Computed values

With DFT-PBEsol, we obtain for HfCrRuAl in No. 216 a unit cell volume (16 atoms) of 241.4 Å³ and a volume per atom of 15.08 Å³.
Calculations on Ag3GaAl2 in No. 11 with DFT-r2SCAN yield a unit cell volume of 199.6 Å³ and a number of formula units Z of 2.
Calculations on RbCrF6 in No. 148 with PET-OMat-S (machine-learned potential) yield a unit cell volume (hexagonal axes) of 401.2 Å³ and a number of formula units Z of 3.
Calculations on Ti4CdSb in No. 187 with mBEEF yield a unit cell volume of 106.2 Å³, a number of atoms in the cell of 6 and a volume per atom of 17.69 Å³.
Calculations on Ti2SnO6 in No. 162 with DFT-HSE06 yield a unit cell volume (Z = 1) of 96.03 Å³.
With DFT-r2SCAN, we obtain for Li3La2(BO3)3 in No. 14 a unit cell volume (68 atoms) of 728.3 Å³.
Calculations on Ca2Cu3Si in No. 166 with SG4 yield a unit cell volume (hexagonal axes, 18 atoms) of 300.9 Å³.
Calculations on antifluorite lithia with revPBE yield a unit cell volume of 105.9 Å³ and a number of formula units Z of 4.